an a-Y₀.₈Mg₀.₂O₁.₄ gate dielectric on gallium nitride was studied in r2SCAN meta-GGA (remark: a learned potential made the glass), where its insulator density equals 4.769 g/cm³ and its insulator's optical permittivity equals 3.716.

Within r2SCAN meta-GGA, an a-Si₀.₉Ba₀.₁O₁.₉ gate dielectric on gallium nitride (remark: a learned potential made the glass) is found to have an insulator density of 2.649 g/cm³ and an insulator's optical permittivity of 2.272.

an a-Si₀.₆Zn₀.₄O₀.₉₇N₀.₄₂ gate dielectric on gallium nitride was studied in r2SCAN meta-GGA (remark: a learned potential made the glass), where its insulator density equals 3.311 g/cm³ and its insulator's optical permittivity equals 2.963.

an a-Al₀.₆B₀.₄O₁.₀₉N₀.₂₇ gate dielectric on 4H-SiC was studied in r2SCAN meta-GGA (remark: a learned potential made the glass), where its insulator density equals 2.444 g/cm³ and its insulator's optical permittivity equals 2.630.

Within r2SCAN meta-GGA, an a-Zn₀.₉Y₀.₁O₀.₆₄N₀.₂₇ gate dielectric on gallium nitride (remark: a learned potential made the glass) is found to have an insulator density of 5.205 g/cm³ and an insulator's optical permittivity of 5.051.

Within r2SCAN meta-GGA, an a-La₂Ti₂O₇ gate dielectric on gallium nitride (remark: a learned potential made the glass) is found to have an insulator density of 5.027 g/cm³ and an insulator's optical permittivity of 4.379.